Simulation summary

SrSnSe2 (Cm, No. 8) by r²SCAN+rVV10 and r²SCAN => average high-frequency dielectric constant ε_∞ 12.03